Computed values

Formula; Space group; System; Theory; Tensile surface stress averaged over directions [N/m]
FeGa3; P42/mnm; (100) surface, ending in half a plane of Ga over FeGa2; r2SCAN; 1.3
YRu2P2; I4/mmm; (103) surface, ending in Ru over P; r2SCAN; 1.6
TiN; -; (1 1 1)-oriented surface, terminated by a half-occupied layer of Ti over N; r2SCAN; -0.1
Sn2Lu; Cmcm; (0 0 1)-oriented surface, terminated by Sn2Lu over Sn2Lu; r2SCAN; 1.2
B2 SrS; -; (2 1 1)-oriented surface, terminated by SrS over SrS; r2SCAN; 0.6
PtZrSi; Pnma; (2 1 0)-oriented surface, terminated by Si over Zr; r2SCAN; 2.3
IrMg6; Cmcm; (1 1 0)-oriented surface, terminated by Mg over 2 Mg; r2SCAN; 0.4
V6ZrP4; P-6m2; (11-20)-oriented surface, terminated by P over 2 V; r2SCAN; 0.4
CaAgO2; Cmme; (201) surface, ending in O over Ca2Ag2O2; r2SCAN; 2.6
LaYCu2Si2; P-3m1; (10-10) surface, ending in CuSi over LaY; r2SCAN; 0.1
CsCl-type RuHf; -; (1 0 0)-oriented surface, terminated by a half-occupied layer of Ru over Hf; r2SCAN; 2.4
InBa4O; Cmcm; (1 0 0)-oriented surface, terminated by InBa4O over InBa4O; r2SCAN+rVV10; 0.6
SnAg2BaSe2S2; C2; (1 0 -1)-oriented surface, terminated by SeS over Ag; r2SCAN+rVV10; 1.3
Ba3O; Cmme; (010) surface, ending in half a plane of Ba over Ba and O; r2SCAN+rVV10; 0.0
NiGdSb2; P4/nmm; (0 0 1)-oriented surface, terminated by a half-occupied layer of Sb over Gd; r2SCAN; 0.9
WTa; C2/m; (1 0 0)-oriented surface, terminated by WTa over WTa; r2SCAN; 2.3
CsH3P2O6; P-1; (0 1 1)-oriented surface, terminated by 2 H over a half-occupied layer of O and O; r2SCAN; 0.2
rock-salt MgS; Fm-3m; (110) surface, ending in half a plane of MgS over MgS; r2SCAN; 0.7
ZnYGe; P63/mmc; (10-10)-oriented surface, terminated by 0.5 Y (out of 2 Y) over Zn (out of ZnGe), Ge (out of ZnGe), 1.5 Y (out of 2 Y) and ZnGe; r2SCAN; 1.0
Ni2Y3La2; C2/m; (0 0 1)-oriented surface, terminated by Y over Ni; r2SCAN; 0.4
Au2Mg; Cmcm; (0 0 1)-oriented surface, terminated by Au2Mg over Au2Mg; r2SCAN; 1.8
Eu3Al2P4; C2/c; (110) surface, ending in Eu over P; r2SCAN; 0.4
CdSb2; Pna21; (1 1 0)-oriented surface, terminated by Cd over CdSb2; r2SCAN+rVV10; 0.3
AlIr3Y2; R-3m; (0001)-oriented surface, terminated by a half-occupied layer of Al over Y; r2SCAN; 4.1
IO2F; P212121; (0 0 1)-oriented surface, terminated by O over F; r2SCAN+rVV10; 0.0
Ca3PtZn3; C2/m; (100) surface, ending in Ca over Zn; r2SCAN; 0.1
Cd3SeS2; Fdd2; (1 0 0)-oriented surface, terminated by Cd3SeS2 over Cd3SeS2; r2SCAN+rVV10; 0.2
Cr5Si3B; P63/mcm; (10-10) surface, ending in Si over Cr; r2SCAN; 3.4
SnInAu2; Pmmn; (0 1 1)-oriented surface, terminated by Sn over 2 Au; r2SCAN; 1.6
Al4Ti2Zr; I4/mmm; (1 0 0)-oriented surface, terminated by 2 Al over ZrTi2; r2SCAN; 2.6
La5Sn3; P63/mcm; (10-11) surface, ending in La over Sn; r2SCAN; 0.9
Zn3Ca2Si; Fmmm; (1 1 1)-oriented surface, terminated by ZnSi over 2 Ca; r2SCAN; 0.2